Calculated properties

| Compound | Space group | System | Functional | Remark | Result | experiment |
|---|---|---|---|---|---|---|
| KNaIn2Br8 | I-4m2 | - | r²SCAN+rVV10 | - | energy above hull 77 meV/atom; cohesive energy 2.83 eV/atom; density 3.46 g/cm³ | - |
| Ba3Dy2P4S16 | Pbcn | - | vdW-DF2 | - | formation energy -1.3 eV per atom | - |
| BaMgGaGe2 | I-4m2 | - | DFT-r2SCAN | - | states at the Fermi level 0.40 per eV per atom | - |
| KTlO2 (potassium thallium oxide) | P-3m1 | in the unit cell of KInO2 | rMGGAC | - | calculated band gap 2.0 eV | - |
| Ta-Ga compound Ta2Ga | P6_3/mmc | - | HSEsol+SOC | - | density of states within about 0.2 eV of the Fermi level 0.526 states/eV per atom | - |
| SrMnI4 (strontium manganese iodide) | C2/m | - | DFT-HSE06 | - | calculated least direct gap 3.85 eV; calculated band gap with spin-orbit coupling 3.68 eV | - |
| K2SrSnTe4 | I-42m | - | DFT-r2SCAN | doubtful | mean electronic relative permittivity 5.927; long-wavelength refractive index (mean over directions) 2.434 | - |
| Sr3(BO3)2 | R-3c | - | DFT-r2SCAN | without LO-TO splitting | highest zone-center phonon frequency 1238 cm⁻¹ | - |
| URu3B2 | P6/mmm | - | DFT-r2SCAN | - | unscreened plasma energy of free electrons 3.35 eV; least unscreened plasma energy over polarisations 3.00 eV; lowest plasmon 15.97 eV; sunlight absorbed by an opaque piece 42 %; daylight through a 10 nm film 16 %; width of hyperbolic range 0.00 eV | - |
| Sr-Au-Zn-In compound Sr3Au4Zn2In2 | P-3m1 | - | DFT-r2SCAN | - | plasma frequency 4.63 eV; rms Fermi velocity 6.67 ×10⁵ m/s; resistivity times mean free path 16.9 ×10⁻¹⁶ Ω m²; lowest plasma frequency 3.02 eV; highest plasma frequency 5.25 eV; resistivity times mean free path along best axis 13.6 ×10⁻¹⁶ Ω m² | - |
| In-Sn compound In2Sn | P6_3/mmc | - | DFT-PBEsol | - | lowest optical phonon at the zone centre (negative if imaginary) 11.77 cm⁻¹ | - |
| ordered K0.5Li1.5PaS3 | C2/m | - | DFT-r2SCAN | - | electron density of states mass 7.8 m_e; effective density of conduction states at 300 K 5.5e+20 per cm³; distance to the next conduction band of its spin 0.00 eV; distance to the conduction bottom of the other spin 0.31 eV; hole mass 17 m_e; hole density of states mass 12 m_e | - |
| Zr2Pd9Ga | P4/mmm | - | DFT-r2SCAN | - | nearest neighbours (Pd–Ga) 2.76 Å; nearest neighbours (Pd–Pd) 2.76 Å; nearest neighbours (Zr–Pd) 2.78 Å | - |
| Mg-Zr-In compound MgZr5In3 | P6_3/mcm | - | DFT-r2SCAN | - | mean interband ε2 from 800 to 2500 nm 26 | - |
| ordered InSb2O4Br0.5Cl0.5 | I4/mmm | - | DFT-PBEsol | - | hole mass (harmonic mean over directions) 0.669 m_e; highest zone-centre vibration of the computed cell 574.5 cm⁻¹; median energy of the optical transitions 5.514 eV | - |
| Cu2Li2O6Te | C2/m | (001) face, terminated by a half layer of Li over 2 O, pattern: 2 of 2 that end so | DFT-r2SCAN | - | moment within spheres of topmost atoms (Cu) 0.65 μB | - |
| Ca4N2Se | Cmcm | Br substitutional on Se, 1 in every 4 substituted | DFT-HSE06 | - | calculated widest gap near the Fermi level 0.837 eV; calculated gap between filled and empty levels 0.100 eV; net spin moment of the cell 1 μB; largest spin moment on one atom 0.076 μB | - |
| Cd5NiO6 (cadmium nickel oxide) | C2/m | - | PBEsol+DMFT | - | largest lasting moment of a d shell in the paramagnet 1.897 μB; largest instantaneous moment of a d shell 1.924 μB | - |
| GeO2 | - | diffusion of interstitial Cl, α-quartz, charge state +1 | CCSD(T) embedded in RPA+ | this method missed its lab check | migration barrier (along [0 0 1]) 0.85 eV | - |
| Ti-Rh-Ag compound Ti4RhAg | P4/mmm | - | DFT-r2SCAN | - | volume 16 Å³ per atom | - |
| Ba2N2O12Si6Sr | P-3 | - | DFT-r2SCAN | - | strongest infrared line 918 cm-1; strongest infrared line's intensity 6842 km/mol; total infrared intensity 16990 km/mol; highest polar longitudinal frequency 1138 cm-1 | - |
| TiAlN2(001) [rock salt (100)]/K2SO4(001) junction | - | - | r²SCAN+rVV10 | this method failed a lab check: work of separation | work of separation 0.45 J/m² | - |
| Tl2CuCdBr5 | Cmc21 | - | r²SCAN+rVV10 | - | band centre from the valence band top (filled shells, Cd 4d) -9.04 eV; electrons per atom (filled shells, Br 4p) 5.5; band centre from the valence band top (filled shells, Br 4p) -3.43 eV | - |
| C2N3Nb4W | P-6m2 | Hf substitutional on W, 1 in every 4 substituted | DFT-r2SCAN | - | lattice constant a 2.980 Å; lattice constant c 14.35 Å; mean distance from the doped site to its 6 nearest neighbours 2.224 Å; change in volume per atom 0.633 % | - |
| HgCl2 (mercury chloride) | Pnma | - | GW (G₀W₀@PBEsol) | - | calculated smallest direct gap 5.106 eV | band gap = 4.4 eV |
| Fr2WI6 (francium tungsten iodide) | Fm-3m | - | r²SCAN+U+rVV10 shifted to the HSE06 gap | - | direct absorption at 589 nm 5.9 per μm; efficiency of an ideal solar cell 0.5 μm thick by direct absorption 24.1 % | - |
| TaNbFe6 | P4/mmm | - | OFR2 | - | net magnetic moment 0.8 μB per atom | - |
| Ba-Mg-Co-Ga compound BaMg2CoGa | P4/mmm | - | DFT-r2SCAN | - | mean interband ε2 from 800 to 2500 nm 16 | - |
| Au4Cu | I4/m | (100) surface, 12.8 Å film | DFT-r2SCAN | doubtful: it includes the strain energy of another functional's geometry | surface energy 1.2 J/m² | Cu0.2Au0.8 (alloy): mean surface energy = 1.14 J/m² (1123 K) |
| CaMgGe2S6 | C2/c | - | r²SCAN+SOC | - | valence spin splitting 0.00 meV; valence spin splitting coefficient α 0.00 eV Å; conduction spin splitting 0.00 meV; conduction spin splitting coefficient α 0.00 eV Å | - |
| BaAs (barium arsenide) | P-62m | - | r²SCAN+rVV10 and r²SCAN | - | electron Frohlich coupling 0.961; electron polaron binding 18 meV; electron polaron mass 0.35 m_e; hole Frohlich coupling 1.47; hole polaron binding 28 meV; hole polaron mass 1.1 m_e | - |
| Sc3IrAl3Ge2 (scandium iridium aluminum germanide) | P-62m | Mössbauer hyperfine parameters of 193Ir | DFT-r2SCAN | - | isomer shift against Ir metal (Ir) 1.01 mm/s | - |